Simulation summary

| Compound | Space group | Theory | Result |
|---|---|---|---|
| ScAgO3 | P63cm | GGA-PBE | unit cell volume (Z = 6) 378.2 Å³ |
| CoNiAgAl3 | P4mm | GGA-PBEsol | conventional cell volume (Z = 1) 77.84 Å³ |
| Cu3Au-type MnNi3 | - | r²SCAN | conventional cell volume (4 atoms) 44.64 Å³ |
| BaLaIr2Ge2 | P4mm | PET-OMAD-S (machine-learned potential) | volume of the unit cell 146.2 Å³; number of atoms in the cell 6 |
| Ba3MgS3Cl2 | P63/mcm | r2SCAN+rVV10 | unit cell volume (18 atoms) 486.5 Å³ |
| TaVNb2W2C6 | Amm2 | r2SCAN+rVV10 | unit cell volume (24 atoms) 252.8 Å³ |
| CsLuO2 | C2/c | r²SCAN | conventional cell volume (16 atoms) 407.4 Å³ |
| V4Os2BeSi | P1 | r²SCAN | cell volume 200.2 Å³; number of atoms in the cell 16 |
| SnSi2CGe2 | Cm | r²SCAN | cell volume 226.3 Å³; number of atoms in the cell 12 |
| Ti2GeC MAX phase | - | vdW-DF3-opt2 | unit cell volume 105.5 Å³; number of atoms in the cell 8 |
| HfTiCu2Ge2 | Cmcm | GGA-PBE | volume of the conventional unit cell 377.4 Å³; number of atoms in the cell 24 |
| KIrS2 | R-3m | optB88-vdW | conventional cell volume (hexagonal axes) 241.0 Å³; number of atoms in the cell 12 |
| RbKPtCl6 | F-43m | GGA-PBE | volume of the conventional unit cell (36 atoms) 1038 Å³ |
| Zr3NiPt2Ga2Al | Amm2 | r²SCAN | unit cell volume 305.8 Å³; number of atoms in the cell 18; volume per atom 16.99 Å³ |
| MoON | P-6m2 | r²SCAN | cell volume (Z = 1) 37.32 Å³ |
| 2H-WS2 | - | HSE06+D3 | unit-cell volume 107.8 Å³; number of atoms in the cell 6 |